Simulation summary

1. O15 P4 Si1 Y2 (No. 18): r2SCAN n(Y 4d) per atom summed over filled states 1.1, centroid of the occupied Y 4d PDOS (E_VBM = 0) -3.17 eV, n(Si 3p) per atom summed over filled states 0.9, centroid of the occupied Si 3p PDOS (E_VBM = 0) -6.12 eV, n(P 3p) per atom summed over filled states 1.1, centroid of the occupied P 3p PDOS (E_VBM = 0) -5.13 eV
2. CsTlTe (C2/m): r2SCAN+rVV10 n(Cs 5p) per atom summed over filled states 5.9, centroid of the occupied Cs 5p PDOS (E_VBM = 0) -8.94 eV, n(Tl 6s) per atom summed over filled states 1.8, centroid of the occupied Tl 6s PDOS (E_VBM = 0) -5.05 eV, n(Tl 6p) per atom summed over filled states 1.4, n(Te 5s) per atom summed over filled states 1.8
3. As1 Se6 Sn3 (No. 11): r2SCAN+rVV10 n(Se 4p) per atom summed over filled states 4.4, centre of gravity of the occupied Se 4p states with respect to the Fermi energy -3.19 eV
4. In1 La3 O6 (No. 36): r2SCAN n(In 5p) per atom summed over filled states 0.7, centroid of the occupied In 5p PDOS (E_VBM = 0) -2.22 eV, n(O 2p) per atom summed over filled states 4.8, centroid of the occupied O 2p PDOS (E_VBM = 0) -1.24 eV
5. H1 I1 Na2 O4 (No. 31): r2SCAN n(H 1s) per atom summed over filled states 0.3, centroid of the occupied H 1s PDOS (E_VBM = 0) -4.27 eV, n(I 5p) per atom summed over filled states 2.3, centroid of the occupied I 5p PDOS (E_VBM = 0) -5.05 eV, n(O 2p) per atom summed over filled states 5.0, centroid of the occupied O 2p PDOS (E_VBM = 0) -2.11 eV
6. YNb4S8 (P63/mmc): r2SCAN n(Y 4d) per atom summed over filled states 1.7, n(Nb 4d) per atom summed over filled states 4.1, n(S 3p) per atom summed over filled states 4.5, centre of gravity of the occupied S 3p states with respect to the Fermi energy -3.71 eV
7. Ge3 Ni2 Y1 (No. 139): r2SCAN n(Ge 4p) per atom summed over filled states 2.9, centre of gravity of the occupied Ge 4p states with respect to the Fermi energy -3.57 eV
8. Ag1 Au1 Nb2 S4 (No. 164): r2SCAN n(Ag 4d) per atom summed over filled states 9.8, centre of gravity of the occupied Ag 4d states with respect to the Fermi energy -4.84 eV, n(Au 5d) per atom summed over filled states 9.6, centre of gravity of the occupied Au 5d states with respect to the Fermi energy -4.00 eV, n(Nb 4d) per atom summed over filled states 4.2, centre of gravity of the occupied Nb 4d states with respect to the Fermi energy -3.21 eV